| crystal | space group | case | method | carrier drift mobility (300 K) [cm²/Vs] | μ_w (300 K) [cm²/Vs] | D(300 K) [cm²/s] | carrier momentum relaxation time τ_m at room temperature [fs] | percentage of resistivity due to acoustic-phonon scattering, rounded to the nearest 5 percent | conductivity effective mass at room temperature [m_e] |
|---|---|---|---|---|---|---|---|---|---|
| MgCd7Te8 | F-43m | electrons | PBEsol on HSE06 bands + spin-orbit coupling | 1200 | 43 | 31 | 79 | 0.00 | 0.12 |